First-principles data

trigonal Sr3InGeI5 [P3m1] / optB86b-vdW / unit cell volume (Z = 1) 405.3 Å³
2H-VSe2 [P63/mmc] / rVV10 / unit cell volume (Z = 2) 126.5 Å³
orthorhombic In2Ga2PAs3 [Cmm2] / HSE06 / cell volume 398.3 Å³ / number of formula units Z 2
tetragonal Ta2Se [P4/nmm] / LDA / cell volume V 107.8 Å³ / number of atoms in the cell 6
stannite-type Cu2HgSnTe4 / HSE06 / volume of the unit cell 486.1 Å³ / number of atoms in the cell 16
tetragonal AlNbO4 [P-4m2] / SCAN / unit cell volume 58.62 Å³ / number of atoms in the cell 6 / volume per atom 9.770 Å³
tetragonal CdInGaSe4 [I-4] / PBE / unit cell volume 397.4 Å³ / number of formula units Z 2
SbSI [P3m1] / PBEsol+D3(BJ) / unit cell volume (3 atoms) 84.02 Å³
Ga2STe2 [C2/m] / MACE-MPA-0+D3(BJ) (machine-learned potential) / volume of the conventional unit cell 594.4 Å³ / number of formula units Z 4
hexagonal Y3CdGaS7 [P63] / PET-MAD-S 1.6 (machine-learned potential) / unit-cell volume (Z = 2) 512.8 Å³
K2NaGaAs2 [Ibam] / r2SCAN+D3(BJ) / unit cell volume (24 atoms) 635.6 Å³ / volume per atom 26.48 Å³
HfVZn2 [P4/nmm] / r2SCAN / cell volume V 126.3 Å³ / number of atoms in the cell 8
cubic Zn9B2N8 [P213] / r2SCAN / unit-cell volume 804.1 Å³ / number of formula units Z 4
Ti2CoAl3 [Cmmm] / SOGGA11 / cell volume (12 atoms) 185.1 Å³ / volume per atom 15.42 Å³
CoIrSi [Pnma] / r2SCAN / cell volume V (Z = 4) 146.4 Å³
LiInSe2 [R-3m] / r2SCAN+rVV10 / unit cell volume (hexagonal axes, Z = 3) 256.1 Å³ / volume per atom 21.34 Å³